Within HSE06, a (110) slab of Ca$_{5}$Mg [P4/mmm, No. 123] (5.6 Å thick film) is found to have a work function of 2.72 eV.